compound	space group	functional	result
stannite HgCu2GeTe4	-	r2SCAN+rVV10	bulk resistivity times mean free path along the axis where the product is largest 767 ×10⁻¹⁶ Ω m²
Ag3CrTi3S8	R-3m	r2SCAN	bulk resistivity times mean free path along the axis where the product is largest 398 ×10⁻¹⁶ Ω m²; spin polarization P of the electric current -100 %
tetragonal Co2Fe5	I4/mmm, no. 139	r2SCAN	bulk resistivity times mean free path along the axis where the product is largest 12.3 ×10⁻¹⁶ Ω m²; spin polarization P of the electric current 79 %
rhombohedral NiMn3Zr2	R-3m, no. 166	r2SCAN	bulk resistivity times mean free path along the axis where the product is largest 19.0 ×10⁻¹⁶ Ω m²; spin polarization P of the electric current 30 %
orthorhombic Zn10Ag2Y	Fmmm, no. 69	r2SCAN	bulk resistivity times mean free path along the axis where the product is largest 13.1 ×10⁻¹⁶ Ω m²
orthorhombic NiTh2B10	Pbam, no. 55	r2SCAN	bulk resistivity times mean free path along the axis where the product is largest 19.3 ×10⁻¹⁶ Ω m²
Pd8SiTe2	C2/m	r2SCAN	bulk resistivity times mean free path along the axis where the product is largest 30.4 ×10⁻¹⁶ Ω m²
orthorhombic AlZn5Mg	Pnma, no. 62	r2SCAN	bulk resistivity times mean free path along the axis where the product is largest 20.0 ×10⁻¹⁶ Ω m²
monoclinic IrNiGe2	P21/m, no. 11	r2SCAN	bulk resistivity times mean free path along the axis where the product is largest 49.1 ×10⁻¹⁶ Ω m²
monoclinic Pt2Ni3	Pm, no. 6	r2SCAN	bulk resistivity times mean free path along the axis where the product is largest 14.8 ×10⁻¹⁶ Ω m²; spin polarization P of the electric current 46 %
Ce6PuMg2	C2/m	r2SCAN	bulk resistivity times mean free path along the axis where the product is largest 42.3 ×10⁻¹⁶ Ω m²; spin polarization P of the electric current -40 %
Mg2Co3Sb	R-3m	r2SCAN	bulk resistivity times mean free path along the axis where the product is largest 33.8 ×10⁻¹⁶ Ω m²
tetragonal FeW8	I4/mmm, no. 139	r2SCAN	bulk resistivity times mean free path along the axis where the product is largest 21.8 ×10⁻¹⁶ Ω m²
Ca2In3Sn3	Pmmm	r2SCAN	bulk resistivity times mean free path along the axis where the product is largest 12.3 ×10⁻¹⁶ Ω m²
tetragonal Ga4InCu3Sr2	P-4m2, no. 115	r2SCAN	bulk resistivity times mean free path along the axis where the product is largest 23.4 ×10⁻¹⁶ Ω m²
orthorhombic Cu3Sc2	Fdd2, no. 43	r2SCAN	bulk resistivity times mean free path along the axis where the product is largest 18.2 ×10⁻¹⁶ Ω m²